BiInS2 (R3m) / r²SCAN+rVV10 shifted to the HSE06 gap / calculated optical absorption onset relative to E$_g$ 0.06 eV / lowest photon energy with direct absorption coefficient α$_{dir}$ ≥ 10 μm⁻¹ 1.68 eV / direct absorption coefficient at 589 nm 29 per μm / ideal PCE at 0.5 μm absorber thickness (direct transitions only) 27.8 %
BaSrRu2O8 (R-3) / r²SCAN shifted to the HSE06 gap / calculated optical absorption onset relative to E$_g$ 0.02 eV / lowest photon energy with direct absorption coefficient α$_{dir}$ ≥ 10 μm⁻¹ 2.81 eV / direct absorption coefficient at 589 nm 0.00 per μm / ideal PCE at 0.5 μm absorber thickness (direct transitions only) 7.5 %
VOF (P21/c) / r²SCAN+U shifted to the HSE06 gap / calculated optical absorption onset relative to E$_g$ 0.10 eV / lowest photon energy with direct absorption coefficient α$_{dir}$ ≥ 10 μm⁻¹ 2.57 eV / direct absorption coefficient at 589 nm 0.00 per μm / ideal PCE at 0.5 μm absorber thickness (direct transitions only) 11.6 %
Hg1 S2 Zn1 (Pna2$_1$) / r²SCAN shifted to the HSE06 gap / calculated optical absorption onset relative to E$_g$ 0.04 eV / lowest photon energy with direct absorption coefficient α$_{dir}$ ≥ 10 μm⁻¹ 3.05 eV / direct absorption coefficient at 589 nm 4.8 per μm / ideal PCE at 0.5 μm absorber thickness (direct transitions only) 27.0 %
Ba1 Cu2 H4 (Cc) / r²SCAN shifted to the HSE06 gap / calculated optical absorption onset relative to E$_g$ 0.59 eV / lowest photon energy with direct absorption coefficient α$_{dir}$ ≥ 10 μm⁻¹ 2.95 eV / direct absorption coefficient at 589 nm 0.00 per μm / ideal PCE at 0.5 μm absorber thickness (direct transitions only) 5.5 %
RbBaPaS4 (I4mm) / r²SCAN+rVV10 shifted to the HSE06 gap / calculated optical absorption onset relative to E$_g$ 0.70 eV / lowest photon energy with direct absorption coefficient α$_{dir}$ ≥ 10 μm⁻¹ 3.05 eV / direct absorption coefficient at 589 nm 0.00 per μm / ideal PCE at 0.5 μm absorber thickness (direct transitions only) 5.9 %
Cs1 I4 Tl1 (P2$_1$/c) / r²SCAN+rVV10 shifted to the HSE06 gap / calculated optical absorption onset relative to E$_g$ 0.16 eV / lowest photon energy with direct absorption coefficient α$_{dir}$ ≥ 10 μm⁻¹ 2.55 eV / direct absorption coefficient at 589 nm 0.42 per μm / ideal PCE at 0.5 μm absorber thickness (direct transitions only) 18.6 %
Cl6 Cr1 Cs1 V1 (P312) / r²SCAN+U+rVV10 shifted to the HSE06 gap / calculated optical absorption onset relative to E$_g$ 0.03 eV / lowest photon energy with direct absorption coefficient α$_{dir}$ ≥ 10 μm⁻¹ 2.08 eV / direct absorption coefficient at 589 nm 17 per μm / ideal PCE at 0.5 μm absorber thickness (direct transitions only) 8.0 %
F7 Tl4 W1 (C2/m) / r²SCAN+U shifted to the HSE06 gap / calculated optical absorption onset relative to E$_g$ 0.58 eV / lowest photon energy with direct absorption coefficient α$_{dir}$ ≥ 10 μm⁻¹ 3.89 eV / direct absorption coefficient at 589 nm 0.42 per μm / ideal PCE at 0.5 μm absorber thickness (direct transitions only) 12.1 %
K2FeF6 (C2/m) / r²SCAN+U shifted to the HSE06 gap / calculated optical absorption onset relative to E$_g$ 0.07 eV / lowest photon energy with direct absorption coefficient α$_{dir}$ ≥ 10 μm⁻¹ 2.33 eV / direct absorption coefficient at 589 nm 0.00 per μm / ideal PCE at 0.5 μm absorber thickness (direct transitions only) 10.6 %